| Crystal | Theory | Remark | Energy of O* [eV] |
|---|---|---|---|
| Pt(111) at +2% strain, 400 °C, 100 Pa | PBE | counted from water less hydrogen | 1.04 |
| Rh-covered Ir(111) strained by +2% at a temperature of 100 °C and a pressure of 100 Pa | RPBE | counted from water less hydrogen | 0.62 |